First-principles data

FeSi (Pm$\bar{3}$m) by r2SCAN -> reflectance dip wavelength 460 nm, dip reflectance 43 %
AgCuS2 (Pmmm) by r2SCAN -> reflectance dip wavelength 480 nm, dip reflectance 21 %